MgSn2O3 (Pnma), electrons by HSE06 with spin–orbit coupling → max. power factor/τ (Seebeck magnitude ≥ 100 μV/K, T = 300 K) 5.7 ×10¹⁰ W/(m K² s), max. power factor/τ (Seebeck magnitude ≥ 100 μV/K, T = 600 K) 28 ×10¹⁰ W/(m K² s)
Cd2 Cs2 Sn1 Te4 (#12) by DFT-PBEsol (remark: doubtful) → CBM effective mass 0.33 m_e